formula & space group & method & result \\
\hline
NbS$_{2}$ & R-3m & r2SCAN+D3(BJ) & cell volume V (hexagonal axes, Z = 3) 177.3 Å³; volume per atom 19.70 Å³ \\
CsNaCd$_{2}$Sb$_{2}$ & P-3m1 & SevenNet-l3i5 (machine-learned potential) & unit cell volume (6 atoms) 203.4 Å³ \\